Calculated properties

1. PbV2(P2O7)2 in P-1, triclinic: r²SCAN+U lead electric field gradient (V_zz) 24.4 ×10²¹ V/m², Pb-site field-gradient asymmetry parameter 0.35